DFT results

1. Li3Fe2(AsO4)3 (P21/c, #14): r2SCAN+U shifted to the HSE06 gap optical absorption edge at 1 μm⁻¹ (direct transitions only) 4.11 eV, calculated E_onset − E_g 0.09 eV, optical absorption edge at 10 μm⁻¹ (direct transitions only) 4.31 eV, α at 589 nm (direct transitions only) 0.00 per μm, photovoltaic efficiency limit of a 0.5 μm film from direct optical transitions 0.0 %
2. Al12Si(110) (Im-3, #204), half a layer of Si termination above Al: r2SCAN work function φ 4.21 eV